Simulation summary

Calculations on a neutral vacancy on the P sublattice (V$_{\mathrm{P}}$) (site 1 of 2) in Cd$_{2}$P$_{2}$O$_{7}$ (cadmium diphosphate) (space group P-1) (44-atom cell) with r²SCAN yield a cell spin magnetic moment of 1 μ_B and a largest atomic spin magnetic moment of 0.335 μ_B.

With GGA-PBEsol, we obtain for a neutral vacancy on the Y sublattice (V$_{\mathrm{Y}}$) (site 2 of 2) in Y$_{2}$ScInN$_{4}$ (space group Pmm2) (32-atom cell) (remark: doubtful: the moment doesn't fit the electron count, so bands are partly filled on this k-mesh) a cell spin magnetic moment of 1.458 μ_B and a largest atomic spin magnetic moment of 0.240 μ_B.

Calculations on Co replacing Ti (Co$_{\mathrm{Ti}}$) in Ruddlesden-Popper distrontium titanate (1 in 5) with GGA-PBEsol yield a cell spin magnetic moment of 1 μ_B and a largest atomic spin magnetic moment of 0.710 μ_B.

With OFR2, we obtain for Zr replacing Co (Zr$_{\mathrm{Co}}$) in Fe$_{2}$CoGe (space group F-43m) (1 in 8) (remark: doubtful) a cell spin magnetic moment of 41.69 μ_B.